1. spinel Y2CdSe4: r2SCAN r2SCAN Eg w/o SOC 1.07 eV
2. MgFe3Cu2Al4 (P4/mmm, tetragonal): r2SCAN+rVV10 crystallographic density Dx 5.53 g/cc, formation energy with respect to competing phases 53 meV/atom, cohesive energy of the solid 4.16 eV per atom, Fermi-level density of states 0.37 per eV per atom